DFT results

monolayer α-In2Se3 (octahedral In down) on Td-MoTe2 | r²SCAN+rVV10 with HSE06 band edges (remark: this method failed a lab check: a barrier's change between two contacts, against spectra) | electron barrier: -0.180 eV | hole barrier: 1.72 eV
monoclinic strontium copper oxide Sr4Cu2O7 in P21/c, O_{i} center, reservoirs: phases into which the host would decompose | r²SCAN with HSE06 band edges | formation energy with Fermi level in mid gap: 1.52 eV
Sc6O5N in C2/m | r2SCAN | interband ε2 (0.5 eV): 106 | interband ε2 (0.75 eV): 43 | interband ε2 (1 eV): 14 | interband ε2 (1.25 eV): 6.9 | interband ε2 (1.5 eV): 4.1 | interband ε2 (2 eV): 1.9
lanthanum stannate pyrochlore | HSE06, on the structure from r²SCAN, of the electrons alone, at long wavelengths | refractive index in HSE06: 1.995 | birefringence in HSE06: 0.000
Ca3Ga3Sn2VO14 in P321 | PBEsol | onset of strong absorption (10 per μm): 2.362 eV | reflectance at 589 nm: 20.84 % | refractive index at 589 nm: 2.662 | refractive index at 193 nm: 1.930 | extinction coefficient at 193 nm: 0.868
NaPH in P1 | r2SCAN | electron density of states mass: 0.74 m_e | effective density of conduction states at 300 K: 1.6e+19 per cm³ | distance to the next conduction band: 0.77 eV | hole mass: 2.4 m_e | hole density of states mass: 4.2 m_e | effective density of valence states at 300 K: 2.1e+20 per cm³
K3Ba2UO6 in C2/m | r²SCAN+U | volume: 19.3 Å³ per atom
Y4Rh2Pd in R-3m | r2SCAN (remark: metallic, and in good metals electrons carry most of the heat) | bulk over shear modulus: 2.69 | longitudinal sound speed: 4.36 km/s | transverse sound speed: 2.18 km/s | mean sound speed: 2.44 km/s | Debye temperature: 256 K | minimum lattice thermal conductivity: 0.60 W/(m K)